Simulation summary

MPB, on r2SCAN with the gap of HSE06 gives NaGeB$_{6}$ (#63) a minimum wavelength for anomalous GVD in a waveguide of 573 nm.